First-principles data

Task: estimate the HSE06 result for Cs3KAu4 (Pmmm).
Answer: theoretical direct gap E_g^dir 0.81 eV, theoretical SOC-corrected band gap 0.60 eV and theoretical direct band gap with SOC 0.78 eV

Task: estimate the HSE06 result for Sr3Fe2TeO9 (P-3m1).
Answer: theoretical direct gap E_g^dir 4.12 eV

Task: estimate the HSE06 result for TlScP2S7 (C2).
Answer: theoretical direct gap E_g^dir 3.03 eV, theoretical SOC-corrected band gap 2.89 eV and theoretical direct band gap with SOC 3.01 eV

Q: What does HSE06 give for KF2 (C2)?
A: The theoretical direct gap E_g^dir is 4.43 eV.